Calculated properties

1. LaYIn6 [P4/mmm]: r²SCAN density 7.38 g/cm³, energy above competing phases 3 meV/atom, states at Fermi level 0.50 per eV per atom
2. Zn2VS4 [I-4]: r²SCAN density 3.493 g/cm³, mean distance to the nearest neighbour 2.254 Å, lattice constant a 5.306 Å, lattice constant c 10.47 Å, mean distance from S to its 3 nearest neighbours 2.296 Å
3. Hf3IrPdIn3 [P-6]: r²SCAN density 12.29 g/cm³, mean distance to the nearest neighbour 2.796 Å, lattice constant a 7.427 Å, lattice constant c 3.332 Å, mean distance from the Hf site to its 12 nearest neighbours 3.054 Å
4. TlCdInI2Br4 [C2]: HSE06 density 4.848 g/cm³, mean distance to the nearest neighbour 2.833 Å, lattice constant a 7.370 Å, lattice constant b 12.40 Å, lattice constant c 7.548 Å, β of the conventional cell 93.59 °
5. Th2CoNi9 [Immm]: r²SCAN density 10.57 g/cm³, energy above competing phases 7 meV/atom, cohesive energy 5.20 eV/atom, states at Fermi level 0.74 per eV per atom
6. Rb2CaCoCl6 [R-3m]: r²SCAN+U+rVV10 density 3.01 g/cm³
7. a-Y0.43Si0.37Al0.13Ti0.07O1.72: a learned potential density 3.791 g/cm³, number density 74.825 atoms/nm³, mean coordination of the cations 5.276
8. HfTi2ZnN [P4/mmm]: r²SCAN density 7.99 g/cm³
9. SbSeS5 [P1]: r²SCAN+rVV10 density 3.03 g/cm³, energy above competing phases 106 meV/atom, cohesive energy 2.99 eV/atom
10. amorphous Al95Ta5 oxide: r²SCAN+rVV10 (remark: a learned potential made the glass) density 3.540 g/cm³, Young's modulus 157.622 GPa, mean coordination of the cations 4.596, mean bond length 1.817 Å, formation energy -3.212 eV/atom
11. amorphous Hf76Sr24 oxide: r²SCAN+rVV10 (remark: a learned potential made the glass) density 8.196 g/cm³, Young's modulus 117.101 GPa, mean coordination of the cations 6.468, mean bond length 2.230 Å, formation energy -3.659 eV/atom
12. Co0.67B0.33 amorphous alloy: r²SCAN (remark: a learned potential made the glass) density 7.94 g/cm³